Computed values

We ran PET-OMat-S (machine-learned potential) on diamond cubic elemental silicon and found that its conventional cell volume (8 atoms) is 163.4 Å³. We ran r2SCAN on Ag2ZnGa3 (C2/m, no. 12) and found that its conventional cell volume is 401.5 Å³, its number of formula units Z is 4 and its volume per atom is 16.73 Å³. When Ni4BeH3 (I4mm, no. 107) is calculated with r2SCAN, the conventional cell volume (16 atoms) is 110.2 Å³. We ran r2SCAN on Sr3SiO (Imma, no. 74) and found that its conventional cell volume is 511.8 Å³ and its number of atoms in the cell is 20. When MoNbS4 (Cmmm) is calculated with PET-OMAD-S (machine-learned potential), the conventional cell volume (12 atoms) is 224.3 Å³. When Cu3CeBi2 (P-3m1, no. 164) is calculated with PBEsol, the conventional cell volume (6 atoms) is 122.5 Å³. When As2Te2S (R-3m, no. 166) is calculated with rev-vdW-DF2, the conventional cell volume (hexagonal axes, 15 atoms) is 384.8 Å³ and the volume per atom is 25.65 Å³. We ran HSE06 on Sc2O2S (P63/mmc) and found that its conventional cell volume (Z = 2) is 134.5 Å³. We ran rVV10 on TeSe3O8 (Ama2, no. 40) and found that its conventional cell volume is 744.2 Å³ and its number of formula units Z is 4. We ran r2SCAN0 on double perovskite lanthanum magnesium titanate and found that its conventional cell volume (Z = 2) is 240.2 Å³. When Pd3Ag2Au (P21/m, no. 11) is calculated with r2SCAN, the conventional cell volume (12 atoms) is 192.7 Å³. We ran GFN1-xTB (tight binding) on carborundum (P-6m2, no. 187) and found that its conventional cell volume is 19.55 Å³ and its number of atoms in the cell is 2. We ran PBEsol on ZrTe (I41md) and found that its conventional cell volume is 186.2 Å³ and its number of formula units Z is 4. We ran r2SCAN on Ag7V8O24 (C2, no. 5) and found that its conventional cell volume (78 atoms) is 1133 Å³ and its volume per atom is 14.52 Å³. When FeCoNi2 (Pmmm, no. 47) is calculated with EAM (force field), the conventional cell volume is 44.45 Å³ and the number of formula units Z is 1. We ran r2SCAN-L on CaTlO6I (P312, no. 149) and found that its conventional cell volume (Z = 1) is 127.6 Å³. We ran PBEsol on rock-salt ZrC (Fm-3m) and found that its conventional cell volume (Z = 4) is 101.8 Å³ and its volume per atom is 12.72 Å³. We ran r2SCAN on Li2ZnGeTe4 (I-4, no. 82) and found that its conventional cell volume (16 atoms) is 479.7 Å³. When BaPo (Fm-3m) is calculated with LDA+SOC, the conventional cell volume is 345.8 Å³, the number of atoms in the cell is 8 and the volume per atom is 43.22 Å³. When Au2SiSe3 (Cmc21, no. 36) is calculated with vdW-DF3-opt2 (remark: doubtful: it relaxed to a cell whose proportions differ from the given one's by over 8%), the conventional cell volume is 599.7 Å³ and the number of atoms in the cell is 24. When nickel diselenide (R-3m, no. 166) is calculated with HSE06+D3(BJ), the conventional cell volume (hexagonal axes, Z = 3) is 172.4 Å³. We ran r2SCAN on Ba2Ag6S5 (P-1, no. 2) and found that its conventional cell volume (Z = 4) is 1212 Å³. When Ag2PdCl4 (Cmce) is calculated with r2SCAN, the conventional cell volume is 661.1 Å³ and the number of formula units Z is 4. When SrFCl (F-43m) is calculated with PET-OMAD-S (machine-learned potential), the conventional cell volume (12 atoms) is 267.7 Å³.